DFT results

| crystal | symmetry | case | theory | magnetization M [Bohr magnetons per atom] |
|---|---|---|---|---|
| α-MnSO4 | - | biaxially strained by -2.4% in the (001) plane | PBEsol+U | 0.83 |
| orthorhombic LiTl2PuF6 | No. 59 | - | r2SCAN+U | 0.50 |
| cubic CaGa2O4 | No. 227 | - | r2SCAN meta-GGA | 0.00 |
| monoclinic Sr3Ca5Mn8O23 | No. 6 | - | r2SCAN+U | 0.34 |